In6Se7 (P21/m), P on Se's site, site 2e at 0.24 0.25 0.23
functional: hybrid DFT (HSE06)
(0/−1) acceptor level above the valence band: 0.00 eV
(0/−1) acceptor level below the conduction band: 0.31 eV

orthorhombic NiCu (Pmma, orthorhombic)
functional: DFT (r2SCAN)
shortest Ni–Ni distance: 2.46 angstrom
shortest Ni–Cu distance: 2.47 angstrom

hexagonal SrCuP (P-6m2, hexagonal)
functional: HSE12
G_Hill: 48.66 GPa
polycrystalline Young's modulus (Hill): 117.9 GPa
second-order elastic constant C11: 162.7 GPa
second-order elastic constant C12: 39.76 GPa
second-order elastic constant C13: 23.27 GPa
second-order elastic constant C33: 124.2 GPa

trigonal Cs3Pb2Cl9 (P-3m1, trigonal)
functional: r²SCAN+rVV10
ε′(633 nm): 4.0
optical dielectric constant (imaginary part, 633 nm): 0.93

monoclinic BaCuZnF7 (P2_1/c, monoclinic)
functional: DFT (r2SCAN)
electric field gradient Vzz at Ba: 5.34 ×10²¹ V/m²
ηQ(Ba): 0.82
abs(CQ) for Ba: 30.5 MHz
highest NQR transition frequency for Ba: 16.9 MHz
electric field gradient Vzz at Cu: -1.64 ×10²¹ V/m²
ηQ(Cu): 0.23

cubic metallic silver (Fm-3m, cubic), at 300 K
functional: DFT (r2SCAN)
3rd-order/2nd-order force ratio in percent for thermal displacements with classical statistics: 25
100 × τ_4ph⁻¹/τ_total⁻¹ for heat-carrying modes: 21
coherence contribution to lattice thermal conductivity in percent: 1

normal spinel Mg2TiO4 (Fd-3m), at 600 K
functional: DFT (r2SCAN)
lattice contribution to the thermal conductivity: 13 W/(m K)
κ_lat without phonon-isotope scattering: 13 W/(m K)
lattice thermal conductivity of a polycrystal with 100 nm grains: 8.9 W/(m K)
phonon thermal diffusivity Dph: 3.6 mm²/s
CV per unit volume: 3.60 MJ/(m³ K)
heat-capacity-weighted anharmonic linewidth-to-frequency ratio in percent: 2.3

Hf(HPO3)2 (P-3)
functional: r²SCAN+rVV10
density-of-states mass of conduction electrons: 1.1 m₀
effective density of states for electrons at T = 300 K: 2.8e+19 per cm³
energy distance from the lowest conduction band to the next: 0.34 eV
effective mass (holes): 3.2 m₀
hole density-of-states effective mass: 4.8 m₀
effective DOS Nv (T = 300 K): 2.7e+20 per cm³

Sr6CeO8 (Fm-3m)
functional: DFT (r2SCAN)
electric field gradient Vzz at Sr: 4.93 ×10²¹ V/m²
ηQ(Sr): 0.74
abs(CQ) for Sr: 36.4 MHz
highest NQR transition frequency for Sr: 5.79 MHz
electric field gradient Vzz at Ce: 0.00 ×10²¹ V/m²

rhombohedral Ge2BiSbTe5 (R3m, rhombohedral)
functional: r²SCAN+rVV10
remark: doubtful: the gap is so narrow that the bands may be inverted
electron effective mass: 0.31 m₀

monoclinic ZrO2 (P21/c), Al on Zr's site next to C on O's site
functional: DFT (r2SCAN)
lowest obtained energy ΔE_min at 4.63 Å defect spacing and charge -3, measured from the closest-pair configuration: -0.26 eV
lowest obtained energy ΔE_min at 4.94 Å defect spacing and charge -3, measured from the closest-pair configuration: -0.19 eV

Cu3In (Pm-3m)
functional: DFT (PBEsol)
dimensionless electron–phonon coupling λel-ph: 0.312
electron mean free path (EMFP) at 300 K: 15.79 nm

monoclinic Sr2InWO6 (P2_1/c, monoclinic)
functional: r²SCAN+U
bulk modulus divided by modulus of rigidity: 2.31
longitudinal speed of sound: 5.93 km s⁻¹
transverse sound velocity: 3.10 km s⁻¹
average sound velocity: 3.47 km s⁻¹
Debye temperature: 436 K
κL,min: 1.2 W/(m K)

rhombohedral Cu3Ni3Se8 (R-3m, rhombohedral)
functional: DFT (r2SCAN)
mean combined spin moment of each Ni atom and the polarization it induces: 0.56 μB

triclinic FeSc2TiO6 (P1, triclinic)
functional: hybrid DFT (HSE06)
size of the largest magnetic moment inside any iron atomic sphere: 3.39 μB

SnAs2Te4 (C2/m)
functional: rev-vdW-DF2
V/N: 29.2 Å^3/atom

NaHgCdInTe4 (I-4)
functional: DFT (r2SCAN)
V/N: 36.7 Å^3/atom

RbSbH2Br8 (P-1)
functional: r²SCAN with spin–orbit coupling
r2SCAN Eg w/ SOC: 1.32 eV

orthorhombic Gd4Mo4O11 (Pbam, orthorhombic)
functional: r²SCAN+U
single-crystal elastic constant C44: 42.1 GPa
single-crystal elastic constant C55: 41.5 GPa
single-crystal elastic constant C66: 63.1 GPa

monoclinic MnPSe4 (C2/m, monoclinic), sheet, 1 layer
functional: hybrid DFT (HSE06)
electronic DOS in a window of about ±0.2 eV centered on the Fermi energy: 0.279 states/eV per atom
spin polarization around the Fermi energy: -4.32 %
maximum atom-resolved spin moment: 3.493 μB

chursinite (Hg3AsO4)
functional: DFT (r2SCAN)
single-crystal elastic constant C11: 41.7 GPa
single-crystal elastic constant C12: 23.3 GPa
single-crystal elastic constant C13: 28.3 GPa
single-crystal elastic constant C22: 63.6 GPa
single-crystal elastic constant C23: 42.4 GPa
single-crystal elastic constant C33: 58.5 GPa

orthorhombic KPdZrF7 (Pnna, orthorhombic), at 300 K
functional: DFT (r2SCAN)
median MFP of heat-carrying phonons: 2.5 nm
median group velocity vg of the heat carriers: 1.8 km s⁻¹
median relaxation time of heat-carrying phonons: 1.2 ps

Mg2WMoO6 (P21/c)
functional: r²SCAN+U
Curie transition temperature: 89 K
magnetic transition temperature from mean-field theory (MFT): 130 K
Weiss temperature: 81 K
magnon energy bandwidth: 89 meV
spin-wave stiffness: 70 meV Å²
A_exch: 1.0 pJ/m

tetragonal Sc2Ni2Bi (P4/mbm, tetragonal)
functional: DFT (r2SCAN)
bare plasma frequency ωpl: 4.56 eV
root-mean-square Fermi velocity: 4.59 ×10⁵ m/s
bulk resistivity × electron mean free path: 12.1 ×10⁻¹⁶ Ω m²
lowest Drude plasma frequency: 2.99 eV
ħω_p (max): 6.67 eV
product of bulk resistivity and mean free path (ρ0λ) along the optimal axis: 6.18 ×10⁻¹⁶ Ω m²